IrIn (space group Pm-3m) was studied in optB88-vdW, where its conventional cell volume (2 atoms) equals 34.96 Å³.

TaMoC2 (space group P-6m2) was studied in LDA, where its conventional cell volume (Z = 1) equals 42.30 Å³ and its volume per atom equals 10.58 Å³.

Within PET-OMat-S (machine-learned potential), orthorhombic ordered NiGe0.5Si0.5 (space group #31) is found to have a conventional cell volume (8 atoms) of 102.9 Å³ and a volume per atom of 12.87 Å³.

cubic La-Co-Cu compound La12Co6Cu (space group #204) was studied in r2SCAN, where its conventional cell volume (38 atoms) equals 1032 Å³.

triclinic ordered Al0.25Ga0.75N (space group #1) was studied in MACE-MPA-0 (machine-learned potential), where its conventional cell volume equals 91.53 Å³ and its number of atoms in the cell equals 8.

Within r²SCAN+U, triclinic manganese indium tungsten oxide Mn2InWO6 (space group #1) is found to have a conventional cell volume of 118.4 Å³ and a number of atoms in the cell of 10.

trigonal tin oxide SnO2 (space group #154) was studied in PBE, where its conventional cell volume equals 164.9 Å³ and its number of atoms in the cell equals 9.

Cr6Ni16Si7 (space group Fm-3m) was studied in r2SCAN, where its conventional cell volume equals 1342 Å³ and its number of formula units Z equals 4.

Within r²SCAN+rVV10, orthorhombic niobium selenide NbSe5 (space group #63) is found to have a conventional cell volume of 598.3 Å³ and a number of atoms in the cell of 24.

cubic gold germanide Au3Ge (space group #221) was studied in PET-OMAD-S (machine-learned potential), where its conventional cell volume equals 69.08 Å³ and its number of formula units Z equals 1.

Within PET-OMat-S (machine-learned potential), tetragonal Sn2SSe (space group #123) is found to have a conventional cell volume of 105.5 Å³ and a number of formula units Z of 1.

monoclinic hafnium zirconium niobium nitride HfZrNb2N4 (space group #10) was studied in PBEsol, where its conventional cell volume equals 88.07 Å³ and its number of formula units Z equals 1.